Task: estimate the HSE result for K2Ta2WO9 (P3, No. 143).
Answer: theoretical direct gap Eg^dir 3.96 eV

Q: What does GW (G0W0 from r²SCAN) give for Na2Ca2NCl3 (R-3m, No. 166)?
A: The theoretical band-gap energy is 4.1 eV.

Task: estimate the the Bethe-Salpeter equation (on r²SCAN's bands) result for Cs2AgIrF6 (Fm-3m, No. 225).
Answer: BSE binding energy of the lowest singlet exciton 2.688 eV and ΔEST 539.7 meV

Task: estimate the r²SCAN result for Mg2CoH7 (Fm-3m, No. 225) (nonmagnetic calculation).
Answer: volumetric mass density 2.91 g/cm³ and crystal binding energy relative to isolated atoms 2.55 eV/atom

Q: What does r²SCAN+rVV10 give for the (0001) face of kawazulite (Bi2Te2Se)?
A: The surface χ (semilocal DFT) is 4.68 eV and the surface semilocal ionization energy is 5.27 eV.

Task: estimate the GGA-PBE result for ordered Cd0.5Zn0.5S (P3m1, No. 156).
Answer: incompressibility 60 GPa

Task: estimate the r²SCAN with spin-orbit coupling result for Sc2O2ICl (Pmm2).
Answer: Eg (r2SCAN+SOC) 2.17 eV

Task: estimate the GGA-PBEsol result for CaC2 (I4/mmm).
Answer: lowest ω_opt(Γ) (< 0 if imaginary) 234.0 cm-1